DFT results

rhombohedral Ba$_{4}$SrHf$_{5}$O$_{15}$ (R$\bar{3}$m) by r2SCAN -> bulk modulus 172 GPa
cubic Ba$_{4}$TiAs$_{4}$ (P$\bar{4}$3n) by r2SCAN -> bulk modulus 40 GPa
Cs2MgSnS4 (I-42m) by PBEsol -> bulk modulus 24 GPa
cubic Sc$_{3}$ZrC$_{3}$O (Pm$\bar{3}$m) by r2SCAN -> bulk modulus 190 GPa
orthorhombic TaZn$_{2}$P$_{3}$ (Cmc2$_{1}$) by r2SCAN -> bulk modulus 76 GPa
monoclinic KGd(CO$_{3}$)$_{2}$ (C2/c) by r2SCAN -> bulk modulus 57 GPa
hexagonal HfRuGe (P$\bar{6}$m2), on the lattice of NbRuGe by HSE06 -> bulk modulus 265 GPa
perovskite GdTiO$_{3}$ by r2SCAN -> bulk modulus 193 GPa